First-principles data

Formula	Case	Functional	Cubic-to-harmonic force ratio in percent at classical thermal displacements	Percentage of the inverse lifetime of heat-carrying phonons due to four-phonon collisions	100 × κ$_C$/(κ$_P$ + κ$_C$)
monocelsian (BaAl$_2$Si$_2$O$_8$)	temp. 300 K	r2SCAN	14	13	32